Computed values

| Compound | Space group | System | Theory | Remark | Seebeck coefficient at 300 K (doping 1e+18 per cm³) [μV/K] | Seebeck coefficient at 300 K (doping 1e+19 per cm³) [μV/K] | Seebeck coefficient at 300 K (doping 1e+20 per cm³) [μV/K] | Seebeck coefficient at 300 K (doping 1e+21 per cm³) [μV/K] |
|---|---|---|---|---|---|---|---|---|
| Y4Ti3O12 | P-1 | conduction electrons | r2SCAN+SOC | The electrons are so heavy that they may hop rather than move in bands, which the calculation assumes | -722 | -523 | -324 | -114 |